| compound | space group | method | result |
|---|---|---|---|
| Ba2Mg2P2O | I4/mmm | GAM | conventional cell volume 325.9 Å³; number of formula units Z 2; volume per atom 23.28 Å³ |
| Re2IrB6 | Cmcm | r²SCAN | conventional cell volume 328.0 Å³; number of atoms in the cell 36 |
| V2Cu3 | I4/mmm | MACE-MPA-0 (machine-learned potential) | conventional cell volume (Z = 2) 125.5 Å³ |
| ZnHgSi2O6 | R3 | r²SCAN | conventional cell volume (hexagonal axes) 270.2 Å³; number of formula units Z 3 |
| Cs2MnF4 | I4/mmm | MACE-MPA-0 (machine-learned potential) | conventional cell volume 294.8 Å³; number of atoms in the cell 14 |
| Hf3Ga2Al4 | C2/m | r²SCAN | conventional cell volume (Z = 2) 316.8 Å³ |
| Nb2CN | P63/mmc | GGA-PBEsol | conventional cell volume (Z = 2) 87.85 Å³ |
| Rb2PtSi2 | P-3m1 | r²SCAN | conventional cell volume (5 atoms) 203.4 Å³ |
| BiSbS3 | P21/m | GGA-PBEsol | conventional cell volume (10 atoms) 243.3 Å³; volume per atom 24.33 Å³ |
| calcium zirconate | I4/mcm | HSE | conventional cell volume 263.1 Å³; number of formula units Z 4; volume per atom 13.15 Å³ |
| Gd5V2O12 | C2 | r²SCAN+U | conventional cell volume (Z = 2) 505.0 Å³ |
| Hf6ZrTiAs2 | P4/mmm | GGA-PBEsol | conventional cell volume 234.8 Å³; number of formula units Z 1 |
| GaInN2 | R-3m | PET-OMat-S (machine-learned potential) | conventional cell volume (hexagonal axes) 137.0 Å³; number of formula units Z 3; volume per atom 11.42 Å³ |
| NaBiW2Se8 | C2/m | r²SCAN | conventional cell volume (48 atoms) 1284 Å³ |
| CaMg9Co2 | P6/mmm | GGA-PBEsol | conventional cell volume 263.4 Å³; number of atoms in the cell 12 |
| Cs2NaLaI6 | Fm-3m | HSEsol | conventional cell volume 1894 Å³; number of atoms in the cell 40 |
| Nb2TeSe | P3m1 | optB88-vdW | conventional cell volume 263.0 Å³; number of formula units Z 3 |
| K3HBr2 | P-3m1 | r²SCAN+rVV10 | conventional cell volume 185.9 Å³; number of atoms in the cell 6 |
| SnSrTi2O6 | Fm-3m | MACE-MPA-0 (machine-learned potential) | conventional cell volume (40 atoms) 491.3 Å³; volume per atom 12.28 Å³ |
| rutile-type iridium oxide | - | optB88-vdW | conventional cell volume (6 atoms) 65.22 Å³ |
| KCdCl2Br | P4/mmm | SCAN+rVV10 | conventional cell volume 145.3 Å³; number of formula units Z 1; volume per atom 29.05 Å³ |
| AlNbO3 | P-6m2 | r²SCAN | conventional cell volume 50.75 Å³; number of formula units Z 1 |
| Zr5Co4Pt | P4/mmm | r²SCAN | conventional cell volume 170.0 Å³; number of atoms in the cell 10 |
| YCo2Si2 | I4/mmm | r²SCAN | conventional cell volume 144.3 Å³; number of formula units Z 2; volume per atom 14.43 Å³ |